{"compound": "CoMnY", "space_group": "No. 51", "method": "DFT-PBEsol", "unit cell volume (6 atoms) [Å³]": 101.0}
{"compound": "Cd2SeTe", "space_group": "No. 8", "method": "MACE-MPA-0+D3(BJ) (machine-learned potential)", "unit cell volume (16 atoms) [Å³]": 510.1}